Computed values

With r2SCAN+rVV10, we obtain for amorphous Zr55Ta21Al17Lu7 oxide (remark: a learned potential made the glass) a lattice vibrational entropy at 300 K of 2.23 k_B per atom and a ZPVE of 72.0 meV atom⁻¹.
Calculations on amorphous C69B16Si15 at 2.917 g/cm³ with r2SCAN+rVV10 (remark: a learned potential made the glass) yield a lattice vibrational entropy at 300 K of 0.808 k_B per atom and a ZPVE of 138 meV atom⁻¹.
With r2SCAN, we obtain for amorphous manganese-cobalt-boron-phosphorus alloy (35 at.% Mn, 31 at.% Co, 20 at.% B and 14 at.% P) (remark: a learned potential made the glass) a lattice vibrational entropy at 300 K of 2.92 k_B per atom and a ZPVE of 51.2 meV atom⁻¹.
With r2SCAN, we obtain for amorphous cobalt-tantalum-zirconium alloy (71 at.% Co, 20 at.% Ta and 9 at.% Zr) (remark: a learned potential made the glass) a lattice vibrational entropy at 300 K of 3.99 k_B per atom and a ZPVE of 31.9 meV atom⁻¹.
With r2SCAN+rVV10, we obtain for amorphous gallium-germanium-sulfur (20 at.% Ga, 18 at.% Ge and 62 at.% S) (remark: a learned potential made the glass) a lattice vibrational entropy at 300 K of 3.64 k_B per atom and a ZPVE of 41.4 meV atom⁻¹.
With r2SCAN+rVV10, we obtain for amorphous As23Ge11Se66 (remark: a learned potential made the glass) a lattice vibrational entropy at 300 K of 4.98 k_B per atom and a ZPVE of 27.0 meV atom⁻¹.
Calculations on amorphous In14Ge11Te75 with r2SCAN+rVV10 (remark: a learned potential made the glass) yield a lattice vibrational entropy at 300 K of 5.92 k_B per atom and a ZPVE of 18.3 meV atom⁻¹.
With r2SCAN+rVV10, we obtain for a-Hf19.4La13.2Al6.2O48.4N12.9 (remark: a learned potential made the glass) a lattice vibrational entropy at 300 K of 2.61 k_B per atom and a ZPVE of 64.6 meV atom⁻¹.